PBEsol gives STeZn2 in P-4m2 a bulk modulus B of 62 GPa.
PET-MAD, quasi-harmonic to first order (on a structure that the potential relaxed and DFT didn't) predicts that Al2Hf6Ru in P-62m has a MLIP-predicted CLTE at room temperature, averaged over the three axes of 6.8 ×10⁻⁶ K⁻¹, a linear thermal expansivity α averaged over 300–1000 K with a machine-learned force field of 7.0 ×10⁻⁶ K⁻¹, a thermodynamic Grüneisen parameter at room temperature computed with a machine-learned interatomic potential of 1.13, a lattice thermal expansion coefficient (1/a)(da/dT) at room temperature with an ML potential of 5.7 ×10⁻⁶ K⁻¹, a linear thermal expansion coefficient along the b axis at room temperature from a machine-learned potential of 5.7 ×10⁻⁶ K⁻¹ and a linear thermal expansion coefficient α_c at room temperature calculated with a machine learning interatomic potential of 9.0 ×10⁻⁶ K⁻¹.
r²SCAN predicts that TaNbReB in Amm2 has a formation enthalpy of -0.64 eV per atom.
HSE06 predicts that AlNaS2 in I-42d has a calculated band gap E_g of 4.78 eV.